First-principles data

Within r²SCAN, Co6Al5Si (Cmmm) is found to have a mean Co Bader volume of 16.4 Å³, a mean Al Bader volume of 4.8 Å³ and a mean Si Bader volume of 11.8 Å³.

Pb4InTe5 (I4/mmm) was studied in r²SCAN, where its formation energy per atom equals -0.47 eV per atom.

Within r²SCAN, WVC2 (P31m) (on the lattice of WTiC2) is found to have a N(E) within ~0.4 eV of EF of 0.361 states/eV per atom.

Within r²SCAN, BaBi2Mo4O16 (C2/c) is found to have a root-mean-square displacement of molybdenum atoms along a at 298 K of 0.090 Å, a root-mean-square displacement of molybdenum atoms along b at 298 K of 0.094 Å, a r.m.s. amplitude of thermal vibration of Mo along the c-axis at T = 298 K of 0.099 Å, a root-mean-square displacement of oxygen atoms along a at 298 K of 0.118 Å, a root-mean-square displacement of oxygen atoms along b at 298 K of 0.117 Å and a r.m.s. amplitude of thermal vibration of O along the c-axis at T = 298 K of 0.121 Å.

Sc2Pt5Ga (Pbam) was studied in r²SCAN, where its real part of the relative permittivity at 633 nm equals 12 and its imaginary part of the dielectric constant at a wavelength of 633 nm equals 37.

RuGa2Al6 (P-62m) was studied in PBEsol+DMFT, where its largest local d moment surviving at long times in the paramagnet equals 0.054 Bohr magnetons, its largest instantaneous d-shell magnetic moment equals 1.371 Bohr magnetons and its quasiparticle mass enhancement equals 1.026.

A sheet of ordered Hf0.8Zr0.2Se2 (+0.75% biaxial strain in its plane) was studied in MACE-MPA-0 (machine-learned potential), where its E_strained − E_unstrained equals 1.092 meV/atom and its average in-plane stress (tensile positive) equals 0.549 N/m.

Ca2PdCu4Ge3 (P-4m2) was studied in r²SCAN, where its volume equals 17.2 Å^3/atom.

Within PET-OMat-S (machine-learned potential), ErPt2Zn3 (P6/mmm) is found to have a frequency of the lowest Γ-point optical mode (negative values denote imaginary frequencies) of 55.75 1/cm.

Sc2IrPd3Ge4 (P-4m2) was studied in r²SCAN, where its plasma frequency equals 4.04 eV, its RMS Fermi velocity equals 4.57 ×10⁵ m/s, its ρλ equals 15.4 ×10⁻¹⁶ Ω m², its min. plasma freq. equals 3.85 eV, its maximum plasma energy ħω_p equals 4.13 eV and its figure of merit ρλ along the optimal transport axis equals 15.2 ×10⁻¹⁶ Ω m².

Within GGA-PBEsol, Ba2FeNbO6 (Fm-3m) (remark: not the ground state) is found to have a magnetization M of 0.49 μB/atom.

K2Y2NpO6 (C2/m) was studied in r²SCAN, where its density of states effective mass for electrons equals 10 mₑ, its NC (300 K) equals 8e+20 cm⁻³, its separation between the lowest conduction band and the next one of the same spin equals 0.04 eV, its mh* equals 25 mₑ, its m*_DOS,h equals 15 mₑ and its hole effective density of states (Nv) at 300 K equals 1.4e+21 cm⁻³.

Mn2InTiTe5 (P1) was studied in r2SCAN+rVV10, where its ρ equals 5.46 g/cm3, its E_hull (compound itself excluded from the hull) equals 30 meV/atom, its cohesion energy equals 3.60 eV per atom and its electronic DOS g(EF) equals 0.17 per eV per atom.

Within r2SCAN+rVV10, Cs3Sc2NpS6 (C2/m) is found to have an average electron effective mass of 0.57 mₑ.

Within GGA-PBEsol, Ba3Os5O15 (P4/mbm) is found to have a formation energy per atom of -1.63 eV per atom.

EuB2S4 (P2_1/c) was studied in r²SCAN, where its density of states effective mass for electrons equals 0.97 mₑ, its NC (300 K) equals 2.4e+19 cm⁻³, its separation between the lowest conduction band and the next one of the same spin equals 0.00 eV, its absolute energy difference between the majority- and minority-spin conduction band edges equals 0.14 eV, its m*_DOS,h equals 34 mₑ and its hole effective density of states (Nv) at 300 K equals 4.9e+21 cm⁻³.